Computed values

At the r2SCAN+rVV10 level, Rh(111) on Si-ended La2SiO5(010) (X1 oxyorthosilicate structure) (remark: this method failed a lab check: a work of adhesion's change between two substrates) shows an interfacial work of separation of 1.15 J m-2, an adhesion work (no more than twice the surface energy of the metal) of 1.15 J m-2 and a contact angle of 125 deg.
At the HSE06 hybrid DFT level, K4OsO4 (C2/m, No. 12) shows a calculated E_g (direct) of 2.17 eV.
At the HSE06 with spin–orbit coupling level, the Ge0.9375Sn0.0625/In0.125Ga0.875As heterojunction, strained to GaAs (110) (remark: this method failed a lab check: barrier for electrons) shows a CBO (second layer − the first layer) of -0.0136 eV.
According to r2SCAN meta-GGA, CrFe2Pd6 (Fmmm) has a mean Bader atomic volume of chromium of 10.3 Å3, a mean Bader atomic volume of iron of 10.6 Å3 and a mean Bader atomic volume of palladium of 16.3 Å3.
At the r2SCAN with spin–orbit coupling level, MgMnPd2 (P4/mmm, No. 123) shows a MAE/V of 0.45 MJ/m³ and a magnetocrystalline anisotropy (MCA) of 0.17 meV per magnetic atom.
According to r2SCAN shifted to the HSE06 gap, LaHoS3 (P2_1/m, No. 11) has an index of refraction at 589 nm almost perpendicular to the ab-plane of 2.74, a real part of the refractive index for E ∥ b at 589 nm of 2.75 and an index of refraction at 589 nm along a principal axis tilted 6° from a of 2.77.
According to r2SCAN meta-GGA, La2Pd2Ag3 (C2/m, No. 12) has a reflectance at a wavelength of 450 nm of 41 %, a reflectance at a wavelength of 550 nm of 46 %, a reflectance at a wavelength of 633 nm of 51 % and a reflectance at a wavelength of 650 nm of 52 %.
According to r2SCAN meta-GGA, half-Heusler ZrRuTe has a total (electronic + ionic) dielectric constant of 25.9.
According to r2SCAN and r2SCAN+rVV10, CsYCdSe3 (Cmcm, No. 63) has a total (electronic + ionic) dielectric constant of 11.0.
At the r2SCAN+rVV10 level, MgScInBr6 (P312, No. 149) shows a modulus of elasticity in shear of 7.9 GPa, a Young's modulus of 21.0 GPa, a Poisson's ratio σ of 0.32, a ρ of 3.86 g/cm3, a B of 17.3 GPa and a universal anisotropy index A^U of 2.6.
According to HSE06 hybrid DFT, As2Te3O11 (P-1) has a calculated E_g (direct) of 4.67 eV, a calculated energy gap including spin-orbit interaction of 4.59 eV and a calculated lowest direct energy gap with spin–orbit effects of 4.62 eV.
At the r2SCAN with HSE06 band edges level, Zr on Ba's site in Ba2Zr7O16 (R-3) (remark: further charges may be stable) shows a zero-phonon transition energy for hole capture by the q = +1 defect of 4.46 eV, a structural relaxation energy after a defect of charge +1 captures a hole of 1.01 eV, an average vibrational quantum for hole capture by a center of charge +1 of 59 meV, a Huang–Rhys factor S (lower bound, hole capture, q = +1) of 17.1, a classical barrier for nonradiative hole capture in charge state +1 of 2.94 eV and an emission peak energy for radiative hole capture in charge state +1 of 3.45 eV.